First-principles data

formula; theory; remark; electronic dielectric constant; static permittivity εs
a-N55Si45 (2.443 g/cm3); r2SCAN+rVV10; a learned potential made the glass; 4.14; 7.99
a-Al0.4Si0.3Y0.3O1.37N0.187; r2SCAN+rVV10; a learned potential made the glass; 3.17; 10.5
amorphous As15Ge6S79; r2SCAN+rVV10; a learned potential made the glass; 5.08; 6.22
amorphous 44.6Al2O3-20.7B2O3-26.4SiO2-8.3SrO (mol%); r2SCAN+rVV10; a learned potential made the glass; 2.53; 6.67
a-Ge49S37Se14; r2SCAN+rVV10; a learned potential made the glass; 10.2; 23.0
amorphous 39Ta2O5-41.2TiO2-8.1Nb2O5-11.8SiO2 (mol%); r2SCAN+rVV10; a learned potential made the glass; 4.51; 21.4
a-B60C17N15H8 (2.468 g/cm3); r2SCAN+rVV10; a learned potential made the glass; 8.98; 13.0
amorphous 55.5ZnO-39.8SnO2-4.7Ga2O3 (mol%); r2SCAN+rVV10; a learned potential made the glass; 4.17; 15.1
amorphous 76.4Al2O3-6.6Ta2O5-11.3HfO2-5.7La2O3 (mol%); r2SCAN+rVV10; a learned potential made the glass; 3.17; 12.1
amorphous 79.8SnO2-13.8WO3-6.4In2O3 (mol%); r2SCAN+rVV10; a learned potential made the glass; 4.34; 15.3
amorphous Al55Hf35Si10 oxide; r2SCAN+rVV10; a learned potential made the glass; 3.39; 12.2
amorphous Sn53Zn22Si15In10 oxide; r2SCAN+rVV10; a learned potential made the glass; 3.90; 13.3
amorphous 59.9ZrO2-11.4Ta2O5-20.4TiO2-8.4Al2O3 (mol%); r2SCAN+rVV10; a learned potential made the glass; 4.52; 21.7
amorphous 67.5HfO2-20.5Nb2O5-11.9Y2O3 (mol%); r2SCAN+rVV10; a learned potential made the glass; 4.45; 20.7
amorphous 87SiO2-13K2O (mol%); r2SCAN+rVV10; a learned potential made the glass; 2.15; 5.25
amorphous 86SiO2-14ZnO (mol%); r2SCAN+rVV10; a learned potential made the glass; 2.28; 4.50